{"formula": "I41/amd Sn (110)/Cmcm Pd3Te2 (110)", "xc": "r²SCAN+rVV10", "work of interfacial separation [J/m2]": 1.99, "d_min (film–substrate) [Å]": 2.57, "Φ(Sn) − Φ(Pd3Te2) [eV]": -0.407}